Simulation summary

1. MnSe2O5 [C2/c], (001) surface, 10.2 Å film: PBEsol maximum spin magnetic moment on a single atom 4.223 μ_B
2. La4Au3Ga [Pmm2]: r2SCAN absorption cross section per unit volume of a small sphere in water from 400 to 700 nm 30 μm²/μm³, absorption cross section per unit volume of a small sphere in water from 700 to 1350 nm 5.8 μm²/μm³
3. yttrium monoaluminate (YAlO3) [Imma]: PBEsol bulk modulus 199 GPa [experiment: YAlO3 (Pnma): bulk modulus 200.4 GPa]
4. ZrSnO4 [I-4m2]: r2SCAN (remark: signs depend on the cell's orientation) electrooptic constant r51 3.25 pm/V, electrooptic constant r13 1.90 pm/V